First-principles data

## MgHgO2 (C2/c)
DFT (r2SCAN) results
rms vibrational amplitude of magnesium along a single axis at T = 298 K: 0.081 Å
rms vibrational amplitude of mercury along a single axis at T = 298 K: 0.082 Å
rms vibrational amplitude of oxygen along a single axis at T = 298 K: 0.085 Å

## AlSnO(BO$_{3}$) (Pnma)
DFT (r2SCAN) results
rms vibrational amplitude of aluminum along a single axis at T = 298 K: 0.065 Å
rms vibrational amplitude of tin along a single axis at T = 298 K: 0.074 Å
rms vibrational amplitude of boron along a single axis at T = 298 K: 0.069 Å
rms vibrational amplitude of oxygen along a single axis at T = 298 K: 0.075 Å

## DyVO$_{4}$ (I4$_{1}$/amd)
DFT (r2SCAN) results
rms vibrational amplitude of dysprosium along a single axis at T = 298 K: 0.067 Å
rms vibrational amplitude of vanadium along a single axis at T = 298 K: 0.066 Å
rms vibrational amplitude of oxygen along a single axis at T = 298 K: 0.095 Å

## Mg$_{2}$HgZn$_{2}$Se$_{5}$ (I$\bar{4}$m2)
r²SCAN+rVV10 results
rms vibrational amplitude of magnesium along a single axis at T = 298 K: 0.121 Å
rms vibrational amplitude of mercury along a single axis at T = 298 K: 0.175 Å
rms vibrational amplitude of zinc along a single axis at T = 298 K: 0.125 Å
rms vibrational amplitude of selenium along a single axis at T = 298 K: 0.114 Å

## Hg3Se2Cl2 (I213)
r²SCAN+rVV10 results
rms vibrational amplitude of mercury along a single axis at T = 298 K: 0.177 Å
rms vibrational amplitude of selenium along a single axis at T = 298 K: 0.161 Å
rms vibrational amplitude of chlorine along a single axis at T = 298 K: 0.170 Å

## BaPd(SO$_{4}$)$_{2}$ (C2/m)
DFT (r2SCAN) results
rms vibrational amplitude of barium along a single axis at T = 298 K: 0.122 Å
rms vibrational amplitude of palladium along a single axis at T = 298 K: 0.106 Å
rms vibrational amplitude of sulfur along a single axis at T = 298 K: 0.117 Å
rms vibrational amplitude of oxygen along a single axis at T = 298 K: 0.153 Å

## caoxite (CaC$_{2}$O$_{4}$·3H$_{2}$O)
r²SCAN+rVV10 results
rms vibrational amplitude of calcium along a single axis at T = 298 K: 0.108 Å
rms vibrational amplitude of hydrogen along a single axis at T = 298 K: 0.189 Å
rms vibrational amplitude of carbon along a single axis at T = 298 K: 0.114 Å
rms vibrational amplitude of oxygen along a single axis at T = 298 K: 0.144 Å

## Ca$_{2}$Pt$_{2}$Ga (C2/c)
DFT (r2SCAN) results
rms vibrational amplitude of calcium along a single axis at T = 298 K: 0.097 Å
rms vibrational amplitude of platinum along a single axis at T = 298 K: 0.085 Å
rms vibrational amplitude of gallium along a single axis at T = 298 K: 0.092 Å

## HgZn$_{3}$O$_{4}$ (Pmn2$_{1}$)
DFT (r2SCAN) results
rms vibrational amplitude of mercury along a single axis at T = 298 K: 0.121 Å
rms vibrational amplitude of zinc along a single axis at T = 298 K: 0.095 Å
rms vibrational amplitude of oxygen along a single axis at T = 298 K: 0.096 Å

## MnSiO3 (Pbcn)
r²SCAN+U results
rms vibrational amplitude of manganese along a single axis at T = 298 K: 0.089 Å
rms vibrational amplitude of silicon along a single axis at T = 298 K: 0.073 Å
rms vibrational amplitude of oxygen along a single axis at T = 298 K: 0.099 Å

## Hf$_{5}$GaSb$_{3}$ (P6$_{3}$/mcm)
DFT (r2SCAN) results
rms vibrational amplitude of hafnium along a single axis at T = 298 K: 0.070 Å
rms vibrational amplitude of gallium along a single axis at T = 298 K: 0.071 Å
rms vibrational amplitude of antimony along a single axis at T = 298 K: 0.069 Å

## La$_{3}$BO$_{3}$N$_{2}$ (Pnma)
DFT (r2SCAN) results
rms vibrational amplitude of lanthanum along a single axis at T = 298 K: 0.070 Å
rms vibrational amplitude of boron along a single axis at T = 298 K: 0.071 Å
rms vibrational amplitude of oxygen along a single axis at T = 298 K: 0.094 Å
rms vibrational amplitude of nitrogen along a single axis at T = 298 K: 0.086 Å

## Bi$_{2}$Se$_{2}$S (R$\bar{3}$m)
r²SCAN+rVV10 results
rms vibrational amplitude of bismuth along a single axis at T = 298 K: 0.110 Å
rms vibrational amplitude of selenium along a single axis at T = 298 K: 0.108 Å
rms vibrational amplitude of sulfur along a single axis at T = 298 K: 0.112 Å

## RbScO$_{2}$ (P6$_{3}$/mmc)
DFT (r2SCAN) results
rms vibrational amplitude of rubidium along a single axis at T = 298 K: 0.089 Å
rms vibrational amplitude of scandium along a single axis at T = 298 K: 0.067 Å
rms vibrational amplitude of oxygen along a single axis at T = 298 K: 0.076 Å

## K$_{2}$NaAlO$_{3}$ (Cmme)
DFT (r2SCAN) results
rms vibrational amplitude of potassium along a single axis at T = 298 K: 0.122 Å
rms vibrational amplitude of sodium along a single axis at T = 298 K: 0.106 Å
rms vibrational amplitude of aluminum along a single axis at T = 298 K: 0.072 Å
rms vibrational amplitude of oxygen along a single axis at T = 298 K: 0.100 Å

## Mg$_{14}$NiMnO$_{16}$ (Pmmm)
r²SCAN+U results
rms vibrational amplitude of magnesium along a single axis at T = 298 K: 0.064 Å
rms vibrational amplitude of nickel along a single axis at T = 298 K: 0.058 Å
rms vibrational amplitude of manganese along a single axis at T = 298 K: 0.061 Å
rms vibrational amplitude of oxygen along a single axis at T = 298 K: 0.064 Å

## WC-type MoP
DFT (r2SCAN) results
rms vibrational amplitude of molybdenum along a single axis at T = 298 K: 0.049 Å
rms vibrational amplitude of phosphorus along a single axis at T = 298 K: 0.057 Å

## CuSeO4 (P21/m)
DFT (r2SCAN) results
rms vibrational amplitude of copper along a single axis at T = 298 K: 0.095 Å
rms vibrational amplitude of selenium along a single axis at T = 298 K: 0.080 Å
rms vibrational amplitude of oxygen along a single axis at T = 298 K: 0.104 Å

## Tb(SO$_{4}$)F·H$_{2}$O (P2$_{1}$/c)
DFT (r2SCAN) results
rms vibrational amplitude of terbium along a single axis at T = 298 K: 0.078 Å
rms vibrational amplitude of hydrogen along a single axis at T = 298 K: 0.196 Å
rms vibrational amplitude of sulfur along a single axis at T = 298 K: 0.074 Å
rms vibrational amplitude of oxygen along a single axis at T = 298 K: 0.107 Å
rms vibrational amplitude of fluorine along a single axis at T = 298 K: 0.099 Å

## CsHoSiS$_{4}$ (P2$_{1}$2$_{1}$2$_{1}$)
r²SCAN+rVV10 results
rms vibrational amplitude of cesium along a single axis at T = 298 K: 0.163 Å
rms vibrational amplitude of holmium along a single axis at T = 298 K: 0.103 Å
rms vibrational amplitude of silicon along a single axis at T = 298 K: 0.100 Å
rms vibrational amplitude of sulfur along a single axis at T = 298 K: 0.111 Å

## RbBe$_{2}$(BO$_{3}$)F$_{2}$ (R32)
DFT (r2SCAN) results
rms vibrational amplitude of rubidium along a single axis at T = 298 K: 0.142 Å
rms vibrational amplitude of beryllium along a single axis at T = 298 K: 0.095 Å
rms vibrational amplitude of boron along a single axis at T = 298 K: 0.088 Å
rms vibrational amplitude of oxygen along a single axis at T = 298 K: 0.106 Å
rms vibrational amplitude of fluorine along a single axis at T = 298 K: 0.140 Å

## Ba$_{4}$Au$_{2}$AsP (P2/m)
r²SCAN+rVV10 results
rms vibrational amplitude of barium along a single axis at T = 298 K: 0.122 Å
rms vibrational amplitude of gold along a single axis at T = 298 K: 0.152 Å
rms vibrational amplitude of arsenic along a single axis at T = 298 K: 0.127 Å
rms vibrational amplitude of phosphorus along a single axis at T = 298 K: 0.126 Å

## CaAl$_{2}$SiN$_{4}$ (Pmn2$_{1}$)
DFT (r2SCAN) results
rms vibrational amplitude of calcium along a single axis at T = 298 K: 0.073 Å
rms vibrational amplitude of aluminum along a single axis at T = 298 K: 0.060 Å
rms vibrational amplitude of silicon along a single axis at T = 298 K: 0.054 Å
rms vibrational amplitude of nitrogen along a single axis at T = 298 K: 0.065 Å

## Ba$_{4}$TiSb$_{4}$ (P4$_{2}$/nmc)
r²SCAN+rVV10 results
rms vibrational amplitude of barium along a single axis at T = 298 K: 0.123 Å
rms vibrational amplitude of titanium along a single axis at T = 298 K: 0.099 Å
rms vibrational amplitude of antimony along a single axis at T = 298 K: 0.119 Å

## RbLaSeS (R3m)
r²SCAN+rVV10 results
rms vibrational amplitude of rubidium along a single axis at T = 298 K: 0.131 Å
rms vibrational amplitude of lanthanum along a single axis at T = 298 K: 0.094 Å
rms vibrational amplitude of selenium along a single axis at T = 298 K: 0.103 Å
rms vibrational amplitude of sulfur along a single axis at T = 298 K: 0.104 Å